DFT results

We ran r²SCAN on Zr2TaGa2 (P4/mbm, No. 127) and found that its n(Zr 4d) per atom summed over filled states is 3.1, its occupied Zr 4d band centre relative to E_F is -1.57 eV, its n(Ta 5d) per atom summed over filled states is 3.8, its occupied Ta 5d band centre relative to E_F is -1.29 eV, its n(Ga 4s) per atom summed over filled states is 1.1 and its occupied Ga 4s band centre relative to E_F is -6.62 eV.
We ran r²SCAN on filled skutterudite BaCo4Sb12 and found that its DOS at E_F with SOC is 0.33 per eV per atom.
When BaAgAs2 (Cmcm) is calculated with r2SCAN+rVV10, the bare intraband plasma frequency ħω_p is 4.98 eV, the smallest eigenvalue of the unscreened plasma frequency tensor is 1.18 eV, the lowest plasmon energy is 11.44 eV, the fraction of incident sunlight absorbed by an opaque specimen is 47 %, the light transmittance τ_v of a 10 nm layer is 53 % and the bandwidth of hyperbolic dispersion is 1.23 eV.
When RbCuF5 (P4/mmm, No. 123) is calculated with r²SCAN, the electron DOS mass m_de is 6.6 m_e, the electron effective density of states (Nc) at room temperature is 4.3e+20 per cm³, the energy distance to the next-lowest conduction band with the same spin orientation is 0.20 eV, the m_h* is 0.59 m_e, the DOS effective mass m*_DOS (holes) is 5.3 m_e and the valence-band effective DOS at room temperature is 3e+20 per cm³.
We ran HSE on TaZrAl4 (F-43m, No. 216) (remark: doubtful: it includes the strain energy of another functional's geometry) and found that its enthalpy of formation is -0.42 eV per atom.
We ran r²SCAN on Sc2Ni2In (P4/mbm, No. 127) and found that its Sc 3d projected DOS at the Fermi level (states/eV per Sc atom) is 0.53, its Ni 3d projected DOS at the Fermi level (states/eV per Ni atom) is 0.30, its In 5s projected DOS at the Fermi level (states/eV per In atom) is 0.026 and its In 5p projected DOS at the Fermi level (states/eV per In atom) is 0.50.
When YTi3B8 (P6/mmm, No. 191) is calculated with GGA-PBEsol, the C33 is 410.4 GPa, the C44 is 234.0 GPa, the highest phonon frequency at q = 0 for the cell used in the calculation is 919.9 1/cm, the ΔE_mix vs. P6/mmm YB2 and P6/mmm TiB2 is 85.47 meV per atom, the isotropic Poisson ratio (VRH) is 0.128 and the longitudinal sound velocity v_l (polycrystalline) is 10.66 km/s.
We ran r²SCAN on Cu3ZnW4O16 (P1) and found that its K/G is 2.20, its longitudinal wave velocity is 5.04 km/s, its shear-wave speed c_s is 2.68 km/s, its average elastic wave velocity v_m is 2.99 km/s, its θ_Debye is 400 K and its glass limit of κ_lat is 1.2 W/mK.